{"compound": "ScPS₂", "space_group": "C2/c", "method": "DFT-PBEsol", "unit-cell volume [Å³]": 303.3, "number of atoms in the cell": 16, "volume per atom [Å³]": 18.96}
{"compound": "VHf₂S₂Se₄", "space_group": "P-3m1", "method": "r²SCAN+rVV10", "unit-cell volume [Å³]": 204.7, "number of formula units Z": 1}
{"compound": "AuZnRhSc", "space_group": "Pmmm", "method": "DFT-PBEsol", "unit-cell volume (Z = 1) [Å³]": 62.34}
{"compound": "U₃PaRb₃S₈", "space_group": "R-3m", "method": "r²SCAN+rVV10", "unit-cell volume (hexagonal axes, Z = 3) [Å³]": 1350}
{"compound": "VTi₂Si₂Ge", "space_group": "Cmmm", "method": "MACE-MPA-0 (machine-learned potential)", "unit-cell volume [Å³]": 174.7, "number of formula units Z": 2}
{"compound": "Zn₂MgSSe₂", "space_group": "I-4m2", "method": "PBEsol+D3(BJ)", "unit-cell volume (Z = 2) [Å³]": 261.3, "volume per atom [Å³]": 21.77}
{"compound": "Ag₂CsP", "space_group": "I4₁/amd", "method": "DFT (r2SCAN)", "unit-cell volume [Å³]": 587.0, "number of atoms in the cell": 16}
{"compound": "Zr3S2Se4", "space_group": "C2/m", "method": "PBE+D3(BJ)", "unit-cell volume (Z = 2) [Å³]": 425.1}
{"compound": "ZrTa2C3", "space_group": "I4/mmm", "method": "DFT-PBEsol", "unit-cell volume [Å³]": 137.5, "number of formula units Z": 2, "volume per atom [Å³]": 11.45}
{"compound": "MoLa₂O₆", "space_group": "P-3", "method": "DFT (r2SCAN)", "unit-cell volume (Z = 1) [Å³]": 113.8}
{"compound": "beta-plumbous oxide", "method": "PBE+D3(BJ)", "unit-cell volume (Z = 4) [Å³]": 155.7, "volume per atom [Å³]": 19.46}
{"compound": "InNi₅Te", "space_group": "P4/mmm", "method": "DFT (r2SCAN)", "unit-cell volume (Z = 1) [Å³]": 97.78, "volume per atom [Å³]": 13.97}
{"compound": "VWCN", "space_group": "R-3m", "method": "DFT-PBEsol", "unit-cell volume (hexagonal axes, 24 atoms) [Å³]": 228.2}
{"compound": "Al₃NiAuPtZr₂Hf", "space_group": "Imm2", "method": "DFT (r2SCAN)", "unit-cell volume (Z = 4) [Å³]": 621.7}
{"compound": "silicon(IV) oxide (SiO₂)", "space_group": "R-3m", "method": "r²SCAN+U+rVV10", "unit-cell volume (hexagonal axes) [Å³]": 519.8, "number of atoms in the cell": 36}
{"compound": "CaGa2SnAs4", "space_group": "I-42m", "method": "HSEsol", "unit-cell volume (16 atoms) [Å³]": 424.5}
{"compound": "SrZn", "space_group": "Pnma", "method": "r²SCAN+rVV10", "unit-cell volume (Z = 4) [Å³]": 246.7}
{"compound": "Pb₂NaO₄", "space_group": "R-3m", "method": "DFT (r2SCAN)", "unit-cell volume (hexagonal axes) [Å³]": 688.4, "number of atoms in the cell": 42}
{"compound": "ordered Sn₂Te₀.₅S₂.₅", "space_group": "Cm", "method": "rVV10", "unit-cell volume [Å³]": 519.5, "number of atoms in the cell": 20}
{"compound": "RbGdTi2O6", "space_group": "Cmc21", "method": "hybrid DFT (HSE06)", "unit-cell volume [Å³]": 513.6, "number of atoms in the cell": 40}
{"compound": "CaZn7O8", "space_group": "P3m1", "method": "DFT (r2SCAN)", "unit-cell volume [Å³]": 198.2, "number of atoms in the cell": 16, "volume per atom [Å³]": 12.39}
{"compound": "Pb₃I₅Cl", "space_group": "P2/m", "method": "DFT-PBE", "unit-cell volume (Z = 2) [Å³]": 1084}
{"compound": "VTiTa₂O₈", "space_group": "Cm", "method": "SevenNet-l3i5 (machine-learned potential)", "unit-cell volume (24 atoms) [Å³]": 323.5}
{"compound": "Sr₃Li₄Ge₂N₆", "space_group": "C2/m", "method": "HSEsol", "unit-cell volume (Z = 2) [Å³]": 376.2}
{"compound": "CuNiBaP₂", "space_group": "I-4m2", "method": "DFT-PBEsol", "unit-cell volume [Å³]": 180.0, "number of formula units Z": 2, "volume per atom [Å³]": 18.00}
{"compound": "NbV3Pt6Zn2", "space_group": "I4mm", "method": "DFT-PBEsol", "unit-cell volume [Å³]": 341.0, "number of atoms in the cell": 24}
{"compound": "Mn₄La₆P₄O₇", "space_group": "Cm", "method": "DFT (r2SCAN)", "unit-cell volume [Å³]": 771.5, "number of atoms in the cell": 42}
{"compound": "PbCs₂O₂", "space_group": "P-1", "method": "r²SCAN+rVV10", "unit-cell volume (Z = 4) [Å³]": 552.4, "volume per atom [Å³]": 27.62}
{"compound": "molybdic anhydride (MoO₃)", "space_group": "P2₁", "method": "DFT (r2SCAN)", "unit-cell volume [Å³]": 429.8, "number of atoms in the cell": 32}
{"compound": "Ir₂ScFe₃O₉", "space_group": "P6₃/mcm", "method": "DFT (r2SCAN)", "unit-cell volume (Z = 2) [Å³]": 330.6}
{"compound": "rock-salt PbTe", "space_group": "Fm-3m", "method": "r²SCAN+rVV10", "unit-cell volume (8 atoms) [Å³]": 273.3}
{"compound": "Pd₃CuIr₄", "space_group": "C222", "method": "DFT (r2SCAN)", "unit-cell volume (Z = 2) [Å³]": 225.1}